DFT results

r2SCAN+rVV10 gives InNi₂Ho₂ (Cmmm) (remark: 4f moments left out) a net moment of 0.00 μB/formula unit.

r2SCAN+rVV10 predicts that FrAt (Pm-3m) has a total magnetization of 0.00 μB per formula unit.

PBEsol+SOC gives Co₂MnFe₆ (R-3) (remark: another spin order may be lower) a net moment per formula unit of 19.14 μB.

DFT-r2SCAN gives Sr₂LiSiB₃O₉ (P6₃/m) a magnetic moment of 0.00 μB/formula unit.

r2SCAN+U gives CoVO(AsO4) (C2/c) a total magnetic moment per formula unit of 5.00 μB.

r2SCAN+D3(BJ)-ATM gives Mo3ReS5Se3 (P3m1) (remark: another spin order may be lower) a total spin moment of 0.74 μB/formula unit.

DFT-r2SCAN predicts that Ti₃CN (P3₁12) has a total spin moment of 0.00 μB/formula unit.

r2SCAN+U gives CuPb₃Ge₅O₁₄ (C2/c) a magnetic moment of 1.00 μB per formula unit.